Calculated properties

[DFT-r2SCAN] Pd3Zn2Al2 (R-3m): colour CIELAB (L*) = 89, colour CIELAB (a*) = -2, colour CIELAB (b*) = 15, colour CIELAB (C*) = 15
[r2SCAN+rVV10] I41md TaP(001) on Fddd TiSi2(111): shortest distance across = 2.46 Å, contact potential = -0.0935 eV
[DFT-r2SCAN] VTi2Sc5NaN9 (No. 156): density = 4.44 g/cm³, energy above competing phases = 20 meV/atom, cohesive energy = 6.19 eV/atom, states at Fermi level = 0.07 per eV per atom
[DFT-PBEsol] ZnPb3STe3 (No. 160): mean electron mass = 0.85 electron masses
[r2SCAN+rVV10 with HSE06 band edges] Ga2TeS2 (No. 109): p type limit above valence band = 0.10 eV, n type limit below conduction band = 0.40 eV
[DFT-PBEsol] Co2Pt3Mn (No. 25): density = 15.78 g/cm³, mean distance to the nearest neighbour = 2.534 Å, lattice constant a = 2.681 Å, lattice constant b = 4.122 Å, lattice constant c = 7.216 Å, mean distance from the Pt site to its 8 nearest neighbours = 2.628 Å
[DFT-r2SCAN] zinc-blende AlP (F-43m): shear modulus = 52 GPa, Young's modulus = 130 GPa
[DFT-r2SCAN] CuNpF6 (P-1), 237Np Mössbauer spectrum: isomer shift against NpAl2 (Np) = -5 mm/s
[DFT-r2SCAN] Hf4BC3 (No. 221), +0.8% uniaxial strain along [111]: density of states within about 0.2 eV of the Fermi level = 0.255 states/eV per atom, energy relative to the unstrained cell = 0.917 meV/atom, uniaxial stress, positive in tension = 3.042 GPa
[DFT (LDA)] Cs2SnCl4Br2 (I4/mmm): shear modulus (Hill average) = 9.81 GPa, Young's modulus (Hill average) = 25.16 GPa, elastic constant C11 = 32.61 GPa, elastic constant C12 = 9.91 GPa, elastic constant C13 = 15.41 GPa
[DFT-r2SCAN] cesium aluminate (No. 227), at 300 K: lattice thermal conductivity = 4.9 W/(m K), isotopically pure lattice thermal conductivity = 4.9 W/(m K), lattice thermal conductivity in 100 nm grains = 4.7 W/(m K), lattice thermal diffusivity = 2.6 mm²/s, isochoric heat capacity = 1.89 MJ/(m³ K)
[DFT-r2SCAN] ReCs3O5 (No. 63): nearest neighbours (Re–O) = 1.79 Å, nearest neighbours (Cs–O) = 2.99 Å
[DFT-r2SCAN] PdIr3Sc4 (No. 123): states at the Fermi level = 0.42 per eV per atom
[DFT-r2SCAN] Ir4Sc4Y3 (No. 71): computed band gap with spin-orbit coupling = 0.00 eV
[r2SCAN with spin–orbit coupling] RhCoTi4 (No. 123): orbital moments (spins along c, Co) = 0.037 μB, orbital moments (spins along a, Co) = 0.039 μB
[DFT-r2SCAN] CuSbS (Pmn21) (remark: metallic, and in good metals electrons carry most of the heat): bulk over shear modulus = 3.32, longitudinal sound speed = 4.21 km/s, transverse sound speed = 1.95 km/s, mean sound speed = 2.20 km/s, Debye temperature = 243 K, minimum lattice thermal conductivity = 0.62 W/(m K)